First-principles data

[r²SCAN+rVV10] barium cadmium antimonide Ba3Cd2Sb4 in C2/m: enthalpy of formation = -1.0 eV/atom
[HSE06] C8H34Al2N6O16P4 in P-1: computed bandgap energy = 7.2 eV